First-principles data

compound & space group & system & theory & remark & Seebeck coefficient S at T = 300 K and doping concentration 1e+19 cm⁻³ [μV/K] & Seebeck coefficient S at T = 300 K and doping concentration 1e+20 cm⁻³ [μV/K] & Seebeck coefficient S at T = 300 K and doping concentration 1e+21 cm⁻³ [μV/K] \\
\hline
YAsOSe2 & P4/nmm, no. 129 & p-type conduction & r²SCAN + spin-orbit coupling & The undoped crystal's own electrons and holes change the coefficient by 10 μV/K or more up to 10¹⁸ per cm³ at 300 K, up to 10¹⁹ at 600 K and up to 10²⁰ at 900 K, and the second set's often at heavier doping and lower temperature too. Those values, of which some even have their sign reversed, hang on the gap, and on giving electrons and holes the same relaxation time. r2SCAN usually makes a gap too narrow & 166 & 31 & 72 \\